First-principles data

| Formula | Space group | Theory | R(450 nm) [%] | R(550 nm) [%] | R(633 nm) [%] | R(650 nm) [%] |
|---|---|---|---|---|---|---|
| Sr3IrC4 | C2/m, #12 | r²SCAN | 34 | 34 | 33 | 33 |
| YFe3Si2 | P6_3/mmc, #194 | r²SCAN | 46 | 52 | 55 | 56 |
| La2Ag4In5 | Immm, #71 | r²SCAN | 53 | 63 | 64 | 63 |
| ZrRuIrGa | F-43m, #216 | r²SCAN | 43 | 52 | 54 | 54 |
| Sr2MgCu4Si3 | P-4m2 | r²SCAN | 43 | 48 | 57 | 58 |
| Y6Pt2Te3Se | C2/m, #12 | r²SCAN+rVV10 | 34 | 29 | 24 | 23 |
| Sc4CuC2Bi | P-6m2, #187 | r²SCAN | 48 | 48 | 46 | 44 |
| Hf3Ru4Sn | Pmmm | r²SCAN | 47 | 48 | 49 | 49 |
| Ti2GeSi3 | Pmmn, #59 | r²SCAN | 50 | 51 | 53 | 53 |
| LiEu2 | I4/mmm, #139 | r²SCAN | 56 | 57 | 56 | 55 |
| Mg3Au3Ga8 | Immm, #71 | r²SCAN | 70 | 69 | 70 | 70 |
| Sc4MgC2S | P-6m2, #187 | r²SCAN | 37 | 40 | 38 | 38 |